Simulation summary

## double perovskite strontium aluminum niobate
r2SCAN results
energy above hull (E_hull): 0.0 meV atom⁻¹
cohesive energy: 6.36 eV atom⁻¹
density ρ: 5.50 g/cm^3

## monoclinic BaLaReN4 (P21/m, #11)
r2SCAN results
energy above hull (E_hull): 0.0 meV atom⁻¹
cohesive energy: 5.77 eV atom⁻¹
density ρ: 6.51 g/cm^3
heat of formation with spin-orbit effects included: -1.093 eV atom⁻¹